Computed values

* hcp Y in P63/mmc: LAK spin contribution to the Y magnetic moment 0.44 μ_B